We ran r2SCAN+U on Cu2CoSiO5 (C2/c) and found that its total magnetic moment is 0.00 μB per formula unit.

We ran HSEsol on B2 cobalt monosilicide and found that its net magnetisation per formula unit is 0.95 Bohr magnetons.

When CsRbI3 (Cm) is calculated with r2SCAN+rVV10, the total spin moment is 0.00 μB/formula unit.

When cesium aluminum molybdate (P-3) is calculated with r2SCAN, the net moment per formula unit is 0.00 μB.

We ran r2SCAN on U3Si2C2 (I4/mmm) and found that its magnetic moment per formula unit is 1.48 μB.

We ran rSCAN on MnAsO3 (R3m) (remark: another spin order may be lower) and found that its magnetic moment is 4.0 μB/formula unit.

When molybdenum technetium bromide (MoTcBr7) (R-3m) is calculated with r2SCAN+rVV10, the total spin moment per formula unit is 0.00 μB.

When K2VCl3F (Immm) is calculated with MS1 (remark: not the ground state), the total spin moment per formula unit is 3.00 μB.